| Formula | Symmetry | Theory | Cell volume (Z = 1) [Å³] | Volume per atom [Å³] |
|---|---|---|---|---|
| Nb4Ru2NiAl9 | P4mm | HSE12s | 240.7 | 15.04 |